With r2SCAN+U shifted to the HSE06 gap, we obtain for Cs2 I5 O1 U1 (space group I4mm) a refractive index for 589 nm light polarised normal to the c axis of 1.97 and a refractive index at 589 nm for light polarized along c of 1.96.
Calculations on I6 Li2 Te1 (space group R-3) with optB88-vdW yield a lowest zone-centre optic mode frequency (negative when imaginary) of 47.59 cm^-1.
Calculations on SnSiC (space group Imm2) with HSE06 yield a lowest zone-centre optic mode frequency (negative when imaginary) of 91.68 cm^-1.
With r2SCAN+rVV10 and r2SCAN, we obtain for Mg3 Se1 Te2 (space group Cc) (remark: signs depend on the cell's orientation) a piezoelectric modulus e31 of 0.10 C m⁻², a piezoelectric modulus e32 of 0.10 C m⁻², a piezoelectric modulus e33 of -0.21 C m⁻² and a piezoelectric modulus e35 of 0.00 C m⁻².
With r²SCAN, we obtain for La3 Ni1 Pt2 Sn2 Zn1 (space group Amm2) (remark: metallic, and in good metals electrons carry most of the heat) a bulk-to-shear modulus ratio of 2.52, a longitudinal sound velocity vL of 3.81 km/s, a shear wave velocity of 1.94 km/s, a mean acoustic wave velocity of 2.17 km/s, a characteristic Debye temperature Θ of 229 K and a minimum lattice contribution to the thermal conductivity of 0.53 W/(m·K).
With r2SCAN+rVV10, we obtain for Al1 As2 Li1 Rb2 (space group Ibam) a modulus of rigidity (G) of 16.4 GPa, an elastic modulus (E) of 40.8 GPa, a Poisson ratio (ν) of 0.25, a ρ of 3.73 g/cc, a bulk modulus under hydrostatic loading of 26.6 GPa and an elastic anisotropy (universal index) of 1.1.
Calculations on Ba1 Sr7 (space group Fm-3m) with r²SCAN yield a logarithmic volume derivative of the magnetic moment of 0.17 and a bulk modulus under hydrostatic loading of 11.6 GPa.
Calculations on LaFe4Al8 (space group I4/mmm) with r²SCAN (remark: metallic, and in good metals electrons carry most of the heat) yield an electronic contribution to the thermal conductivity (WF law, PBEsol, 300 K) of 13 W/(m·K), a bulk-to-shear modulus ratio of 1.35, a longitudinal sound velocity vL of 6.65 km/s, a shear wave velocity of 4.06 km/s, a mean acoustic wave velocity of 4.49 km/s, a characteristic Debye temperature Θ of 538 K and a minimum lattice contribution to the thermal conductivity of 1.3 W/(m·K).
Calculations on Na3LaMn3O3(AsO4)3 (space group P63/m) with r2SCAN+U yield an electric field gradient Vzz at As of -7.17 ×10²¹ V/m², an EFG asymmetry (As) of 0.21, a modulus of the arsenic nuclear quadrupole coupling e²Qq/h of 53.9 MHz and an As NQR frequency ν_NQR (highest line) of 27.1 MHz.
With PBEsol, we obtain for Al3 In1 O6 (space group R-3) a lowest zone-centre optic mode frequency (negative when imaginary) of 127.2 cm^-1, a mean high-frequency relative permittivity of 3.526, a mean κ_lat (T = 300 K) of 10.93 W/(m·K), a lattice contribution to the thermal conductivity normal to the c axis at 300 K of 12.33 W/(m·K), a κl,avg (300 K, no isotope scattering) of 10.94 W/(m·K) and a polarization-averaged long-wavelength refractive index of 1.878.
With r2SCAN+rVV10, we obtain for Ba2 Bi3 Ge1 Pd4 (space group P-4m2) a N_5d(EF) of Ba in states/(eV·Ba atom) of 0.50, a N_4d(EF) of Pd in states/(eV·Pd atom) of 0.35, a N_4s(EF) of Ge in states/(eV·Ge atom) of 0.11, a N_4p(EF) of Ge in states/(eV·Ge atom) of 0.57, a N_6s(EF) of Bi in states/(eV·Bi atom) of 0.043 and a N_6p(EF) of Bi in states/(eV·Bi atom) of 0.63.
With PBEsol, we obtain for Al1 Cr1 Mn1 (space group I4mm) a lowest zone-centre optic mode frequency (negative when imaginary) of 281.3 cm^-1.
With evGW0 from r2SCAN, we obtain for Ba4 K1 O1 Sb3 (space group I4/mcm) an evGW0 direct band gap of 2.22 eV.
Calculations on the (0001) facet of MgHfO3 (magnesium hafnate) (space group R-3) (against: TiO2) with r2SCAN+rVV10 (remark: about 1.5 eV more on a face of like energy) yield a semilocal ionisation potential IP = E_vac − EV of 5.99 eV and an E_vac − E_CBM (semilocal DFT) of 0.41 eV.
Calculations on the (100) facet of F2 H1 Tl1 (space group I4/mcm) (11.7 Å film) with PET-MAD-S 1.6 (machine-learned potential) yield a specific surface energy of 0.19 J m-2.
With r2SCAN+rVV10, we obtain for Cl6 Pb1 Ru1 Tl1 (space group P-31c) a distance to the convex hull of 90 meV per atom, a cohesive energy (E_coh) of 3.29 eV per atom, a ρ of 4.58 g/cc and an E_form (SOC) of -1.004 eV per atom.